DFT results

crystal; symmetry; expt.; method; result
Mg(HSO4)2·H2O; C2/c, monoclinic; -; r²SCAN+rVV10; theoretical least direct gap 6.34 eV
B1 BaSe; -; smallest direct gap 3.66 eV (NaCl structure, 2 K, at X); HSE06 hybrid DFT; theoretical least direct gap 3.04 eV
GdCoB2; Pnma; -; r2SCAN meta-GGA; theoretical least direct gap 0.08 eV
Cs2SiP2; Ibam, orthorhombic; -; HSEsol; "theoretical least direct gap 2.28 eV; density 3.69 g/cm³; energy above competing phases -132 meV/atom"
Li4TaO4F; C2/m, monoclinic; -; r2SCAN meta-GGA; theoretical least direct gap 3.19 eV
wolframite-type ScTaO4; P2/c; -; HSE06 hybrid DFT; "theoretical least direct gap 5.83 eV; density 6.91 g/cm³; energy above competing phases -68 meV/atom"
Li2S; P-62m, hexagonal; -; HSE06 hybrid DFT; theoretical least direct gap 4.56 eV
NiGeS; P213, cubic; -; r2SCAN meta-GGA; theoretical least direct gap 0.47 eV
SrV2O6; C2/m, monoclinic; -; r2SCAN meta-GGA; theoretical least direct gap 2.99 eV
Rb2FeI2Br2; P21212, orthorhombic; -; r²SCAN+U; theoretical least direct gap 2.83 eV
HgTe; P2/c, monoclinic; HgTe (F-43m): band gap 0.0 eV (300 K); HSE06 hybrid DFT; theoretical least direct gap 1.05 eV
LiAg2VO4; Pmn21, orthorhombic; -; HSE06 hybrid DFT; theoretical least direct gap 3.06 eV
Tl4SiS4; Cc, monoclinic; "Tl4SiS4 (monoclinic): density 6.59 g/cm³ (calculated from lattice parameters, X-ray); Tl4SiS4 (phase not stated): band gap 2.2 eV"; HSEsol; "theoretical least direct gap 2.74 eV; theoretical band gap with spin-orbit coupling 2.19 eV; density 6.59 g/cm³; energy above competing phases -25 meV/atom"
CeAsH; P63/mmc, hexagonal; -; HSE06 hybrid DFT; theoretical least direct gap 0.84 eV
LiBe2PCl2; P-3m1, trigonal; -; r²SCAN+rVV10; theoretical least direct gap 3.35 eV
ordered Ba0.5Sr0.5S; R-3m, rhombohedral; -; HSE06 hybrid DFT; theoretical least direct gap 3.54 eV
HSBr; P21, monoclinic; -; HSE06 hybrid DFT; theoretical least direct gap 2.72 eV
Li2CdZnF6; R-3; -; r2SCAN meta-GGA; theoretical least direct gap 4.62 eV
K2GeBr6; Fm-3m, cubic; -; rev-vdW-DF2; theoretical least direct gap 0.29 eV
KCuF6; R-3, rhombohedral; -; r2SCAN meta-GGA; theoretical least direct gap 1.27 eV
Li7BiO6; R3, rhombohedral; -; HSE06 hybrid DFT; theoretical least direct gap 3.88 eV
Zn2SiS4; I-4; -; HSE06 hybrid DFT; "theoretical least direct gap 3.97 eV; density 3.34 g/cm³; energy above competing phases 43 meV/atom"
hexagonal LiMnBO3; -; -; GGA-PBE; theoretical least direct gap 1.91 eV
AuAtO2; C2/m, monoclinic; -; HSE06 hybrid DFT; theoretical least direct gap 0.43 eV